## NiSn3 (Cmce), (100) surface
the study of adsorption in HSE06 (starting from r2SCAN's structures) results
HSE06-calculated hydrogen adsorption energy ΔE_H: 0.31 eV

## Ni5S8 (F-43m), (100) surface
the study of adsorption in HSE06 (starting from r2SCAN's structures) results
HSE06-calculated hydrogen adsorption energy ΔE_H: -0.36 eV
energy of adsorption of CO from the Heyd–Scuseria–Ernzerhof (HSE06) functional: -0.409 eV
atomic hydrogen adsorption energy minus CO adsorption energy with the HSE06 hybrid functional: 0.05 eV

## Li3Cu4 (R3), (11-20) surface
the study of adsorption in HSE06 (starting from r2SCAN's structures) results
remark: on one of two sides that nearly tie
HSE06-calculated hydrogen adsorption energy ΔE_H: -0.45 eV
HSE06-calculated sulfur adsorption energy ΔE_S: -2.35 eV
difference in adsorption energies (H minus S) at the HSE06 level: 1.90 eV

## Tb-Ir-Ga compound TbIrGa3 (Pm-3m, cubic), (110) slab
the study of adsorption in HSE06 (starting from r2SCAN's structures) results
remark: on one of two sides that nearly tie
HSE06-calculated hydrogen adsorption energy ΔE_H: -0.57 eV
difference in adsorption energies (H minus S) at the HSE06 level: 1.55 eV